DFT results

According to DFT-HSE06, Pr5Si3N9 (Cmce) (remark: 4f levels left out) has a calculated bandgap energy of 2.69 eV.
At the DFT-HSE06 level, Cs2NaAuF6 (I4/mmm) shows a calculated bandgap energy of 3.32 eV.
At the r²SCAN+rVV10 level, Tl2ZnSnCl6 (P1) shows a calculated bandgap energy of 3.33 eV.
According to r²SCAN+rVV10, La2CoZnSb (P4/mmm) has a calculated bandgap energy of 0.00 eV.
According to HLE17, Ba2ZnAsSb (P21/m) has a calculated bandgap energy of 0.96 eV.
At the DFT-HSE06 level, Rb2YAcO4 (P2/m) shows a calculated bandgap energy of 4.15 eV.
At the DFT-HSE06 level, Ta3N5 (Cmcm) shows a calculated bandgap energy of 2.26 eV.
At the DFT-HSE06 level, La3IrGe3 (C2/m) shows a calculated bandgap energy of 0.00 eV.
At the RS-DDH+SOC level, Mo3WS12 (P1) shows a calculated bandgap energy of 1.56 eV.
At the DFT-HSE06 level, Mg2Fe2Tc2O9 (P-3c1) shows a calculated bandgap energy of 2.71 eV.
According to GW (G₀W₀@HSE06), MgZnS2 (P-4m2) (-0.75% (001) biaxial strain) has a calculated bandgap energy of 4.64 eV.
At the DFT-r2SCAN level, Sr4Pt4Si (P42/n) shows a calculated bandgap energy of 0.00 eV.
At the r²SCAN+SOC level, Ta4SnC2P (P-6m2) shows a calculated bandgap energy of 0.00 eV.
According to r²SCAN+U, MnPdTeO6 (P312) has a calculated bandgap energy of 1.24 eV.
According to DFT-HSE06, AgSn2TeSe3 (R-3m) has a calculated bandgap energy of 0.00 eV.
At the DFT-r2SCAN level, Ca2AgWO6 (P1) shows a calculated bandgap energy of 0.66 eV.
According to evGW0@r²SCAN, phenacite-type Ge3N4 has a calculated bandgap energy of 4.27 eV.
At the DFT-HSE06 level, MgZnV4O10 (Amm2) shows a calculated bandgap energy of 3.57 eV.
At the DFT-PBEsol level, Be4SiC3N8 (C2) shows a calculated bandgap energy of 3.55 eV.
At the DFT-r2SCAN level, BiTaO4 (I41/a) shows a calculated bandgap energy of 3.81 eV. In experiments on BiTaO4 (phase not stated), the band gap is 2.7 eV.
At the DFT-HSE06 level, Rb6AlAs3 (P21/m) shows a calculated bandgap energy of 0.92 eV.
At the rev-vdW-DF2 level, rock salt LaSb shows a calculated bandgap energy of 0.00 eV. As measured, it has a band gap of 0 eV (NaCl type, a metal, no gap).
At the DD-r²SCANH with spin-orbit coupling level, K2PdO2 (Immm) shows a calculated bandgap energy of 4.33 eV.
According to DFT-HSE06, a random alloy of Ba1.8Sr0.2CuO3 (Immm) has a calculated bandgap energy of 2.56 eV.